DFT results

Within PET-MAD-S 1.6 (machine-learned potential), CaTlSbI4Br2 (space group C2) is found to have a K0 of 12 GPa.

BaGa2GeO6 (space group R-3) (ordering with R-3 symmetry, 33% of pairs unlike) was studied in HSE06, where its calculated band gap equals 2.52 eV.

ZnAl2SiO6 (space group C2/c) was studied in r²SCAN, where its rms displacement of Si along the a axis at 298 K equals 0.065 Å, its RMS atomic displacement (Si, b axis, 298 K) equals 0.078 Å, its u_rms,∥c(Si, 298 K) equals 0.082 Å, its rms displacement of O along the a axis at 298 K equals 0.091 Å, its RMS atomic displacement (O, b axis, 298 K) equals 0.113 Å and its u_rms,∥c(O, 298 K) equals 0.102 Å.

Within r²SCAN, YHf2F11 (space group Ibam) is found to have a per-axis rms displacement of Y atoms from equilibrium at 298 K of 0.066 Å, a per-axis rms displacement of Hf atoms from equilibrium at 298 K of 0.063 Å and a per-axis rms displacement of F atoms from equilibrium at 298 K of 0.129 Å.

Within r²SCAN shifted to the HSE06 gap+SOC, Tl2AcBiS4 (space group P2/m) is found to have a calculated blueshift of the absorption onset from the bandgap of 0.48 eV, a direct absorption edge (α = 10 μm⁻¹) of 2.00 eV, an α at 589 nm (direct transitions only) of 12 per μm and an ideal solar cell efficiency for a 0.5 μm thick absorber with direct absorption only of 16.0 %.

Within HSE06, C14H20O2 (space group P-1) is found to have a calculated minimum direct band gap of 4.42 eV and a bandgap calculated with spin–orbit coupling (SOC) of 4.42 eV.

Within r²SCAN+SOC, CB electrons in MgPtO3 (space group R3c) (remark: The undoped crystal's own electrons and holes change the coefficient by 10 μV/K or more up to 10¹⁸ per cm³ at 900 K, and the second set's often at heavier doping and lower temperature too. Those values hang on the gap, and on giving electrons and holes the same relaxation time. r2SCAN usually makes a gap too narrow. HSE06 gives these bands a gap of 2.71 eV) is found to have a maximum power factor divided by relaxation time at room temperature of 30 ×10¹⁰ W/(m K² s), a maximum power factor divided by relaxation time at 600 K of 60 ×10¹⁰ W/(m K² s) and a maximum power factor divided by relaxation time at 900 K of 77 ×10¹⁰ W/(m K² s).

Within r²SCAN+rVV10, LiTlTcCl6 (space group P-31c) is found to have a max. phonon frequency of 374 cm-1.

amorphous Si0.75B0.25O0.75N0.75 was studied in r²SCAN+rVV10 (remark: a learned potential made the glass), where its mass density (ρ) equals 2.620 g/cm³, its elastic modulus (E) equals 146.667 GPa, its mean cationic coordination number ⟨CN⟩ equals 3.754, its average distance between bonded atoms equals 1.640 Å and its formation energy equals -1.837 eV per atom.

Within r²SCAN, LaCuNb2O7Br (space group P4/mmm) is found to have a Néel transition temperature of 25 K, a magnetic transition temperature from mean-field theory (MFT) of 62 K, a Curie–Weiss temperature of -108 K, a bandwidth of spin-wave excitations of 40 meV and a fastest spin-wave speed of 22 km s⁻¹. In the lab, LaCuNb2O7Br (P4/mmm) shows a Néel temperature of 32 K. In the lab, LaCuNb2O7Br (phase not stated) shows a Curie-Weiss temperature of -5.1 K (Curie-Weiss fit).

FeCoSi2 (space group P21) was studied in r²SCAN, where its heat of formation equals -0.40 eV per atom.

Nb5Si3 on top of Si(111), with segregated Ca was studied in r²SCAN, where its interfacial energy γ equals 0.89 J m⁻².